DFT results

cubic Mo(110) with a rhombohedral LaAlO3(10-14) (distorted by relaxation) overlayer by r2SCAN+rVV10 (remark: this method missed its lab check) -> static εzz of the film (z along the normal) 25.6
PTO (space group R3m) by r2SCANh, of the electrons alone, at long wavelengths -> birefringence 0.159, RI 2.493 [measured: PbTiO3 (P4mm): refractive index 2.668 (ceramic, at 633 nm)]
Tl2Ca3Br8 (space group C2/m) by HSE06 -> computed E_gap 5.00 eV
In8GaBi2 (space group Immm) by r2SCAN -> plasma energy ħω_p 5.42 eV, root-mean-square Fermi velocity 8.83 ×10⁵ m/s, product of resistivity and mean free path 15.8 ×10⁻¹⁶ Ω m², minimum plasma frequency 5.27 eV, maximum plasma frequency 5.58 eV, figure of merit ρλ along the optimal transport axis 14.8 ×10⁻¹⁶ Ω m²
CuAuV2O6 (space group R3) by BLYP (remark: doubtful) -> directionally averaged hole effective mass (harmonic mean) 2.288 m_0
CdAlSiN3 (space group P2_1) by HSE06 -> lowest ω_opt(Γ) (< 0 if imaginary) 115.4 cm-1
C2H3InO5 (space group I-42d) by HSE06 -> computed E_gap 6.31 eV
hexagonal close-packed vanadium, (11-23) surface by r2SCAN (remark: perhaps lowered by a distortion) -> surface formation energy 1.69 J/m^2 [measured: V (bcc, Im-3m): mean surface energy 2.5 J/m²]
CaIn2S4 (space group Cccm), at 300 K by r2SCAN -> lattice component of thermal conductivity (κl) 1.5 W/(m K), isotopically pure lattice thermal conductivity 1.5 W/(m K), κL at 100 nm grain size 1.2 W/(m K), lattice contribution to the thermal diffusivity 0.96 mm²/s, CV 1.56 MJ/(m³ K), heat-capacity-weighted anharmonic phonon linewidth as a percentage of frequency 3.6
Ni4RhGa5 (space group P4/mmm) by r2SCAN -> B0 184 GPa
V2Rh3 (space group Immm), (110) surface, 8.6-Å-thick slab by HSE06 (remark: doubtful: it includes the strain energy of another functional's geometry) -> surface formation energy 2.37 J/m^2
K2SrCdBi2 (space group Pmc21) by r2SCAN+rVV10 -> Bi 6p orbital occupancy per atom 4.7, occupied Bi 6p band centre relative to the VBM -1.40 eV
Rb2LiIrH6 (space group P-3m1) by r2SCAN -> cohesive energy including spin-orbit coupling 2.87 eV/atom
MgCd4S5 (space group R3m), (01-120) surface, MgCd4S5-terminated, with MgCd4S5 beneath, from the bulk band edges by HSE06 -> surface ionisation energy 6.59 eV
cubic Si(110) with a cubic RaF2(111) overlayer, fit 3 by r2SCAN+rVV10 -> interfacial work of separation 0.586 J/m^2, shortest distance across the interface 1.67 angstrom, dipole-induced potential shift at the interface -0.568 eV
Au5AgSb (space group P4/mmm), neutral vacant Sb site (VSb), 28-atom simulation cell, with respect to the elemental phases by r2SCAN -> defect formation enthalpy ΔHf 0.83 eV
MgSc6S8 (space group Fm-3m) by r2SCAN -> CIELAB lightness 33, color coordinate a* 46, CIELAB yellow-blue coordinate b* -13, chroma C* 48
Ag5Al3 (space group P1) by r2SCAN -> dNN(Ag–Al) 2.74 angstrom
a-HfO2 with a crystalline V3YN4 overlayer, with 7 O/nm² at the interface by r2SCAN with HSE06 band edges (remark: a learned potential made the glass; doubtful) -> hole barrier height 4.101 eV
Zn3SeS2 (space group Cc), at 300 K by r2SCAN -> a-axis κph within one 100 nm crystallite 6.6 W/(m K), κL along b in a single 100 nm grain 5.8 W/(m K), c-axis κph within one 100 nm crystallite 6.6 W/(m K)
C6H10N2S2 (space group C2/c) by r2SCAN+rVV10 -> bulk modulus divided by modulus of rigidity 1.96, speed of sound (longitudinal) 3.96 km s⁻¹, transverse sound velocity 2.18 km s⁻¹, vm 2.43 km s⁻¹, characteristic Debye temperature Θ 340 K, lower limit of lattice thermal conductivity 1.0 W/(m K)
Ba3Co2RuO9 (space group Cm), evaluated at temperature T = 300 K by r2SCAN+U -> cubic-to-harmonic force ratio in percent at classical thermal displacements 16, percentage contribution of four-phonon processes to the scattering of heat-carrying phonons 7, percentage of κ_lat carried by phonon coherences 9
tungsten dinitride (space group P6_422) by r2SCAN -> effective longitudinal optical phonon frequency 133 meV
MgInSn2Se5 (space group Cmc2_1) by r2SCAN+rVV10 -> volume per atom 26.5 Å^3/atom
NiAs-type ScTe (space group P63/mmc), +0.75% shear strain between [1-100] and [11-20] by MS0 (remark: doubtful) -> average Fermi velocity 3.263 10⁵ m/s
rhombohedral CrCl3(0001) with a cubic Mg2GeO4(111) overlayer by r2SCAN+rVV10 -> interfacial work of separation 0.391 J/m^2, shortest distance across the interface 2.56 angstrom, dipole-induced potential shift at the interface -0.166 eV
AlSiS (space group R-3m) by HSE06 -> computed min. direct gap 2.16 eV, computed energy gap including spin-orbit interaction 1.48 eV
HfTi4S4Se6 (space group P3m1), -3.6% strain along [1-100], no Poisson relaxation by rVV10 (remark: without LO-TO splitting) -> ω_max(Γ) 355 cm-1
HfNbIr2 (space group P4/mmm) by r2SCAN -> absolute value of eQV_zz/h at the niobium nucleus 5.24 MHz, frequency of the uppermost Nb NQR line 0.873 MHz
amorphous Si36.36O45.45N18.18, F dopant on a N site (FN), site-averaged by r2SCAN (remark: the same calculation in HSE06 failed its lab check in oxides; a learned potential made the glass) -> double donor level (+1/+2) above Ev 1.36 eV, donor level (0/+1) above Ev 0.37 eV, acceptor ionization energy (-1/0) 3.79 eV, transition level (0/+2) above Ev 0.87 eV
Li2ThBi2 (space group P-3m1), at 1 GPa by r2SCAN -> volume per atom 28.0 Å^3/atom
FeCo5 (space group Cmmm) by r2SCAN -> CIELAB lightness 76, color coordinate a* -1, CIELAB yellow-blue coordinate b* -3, chroma C* 3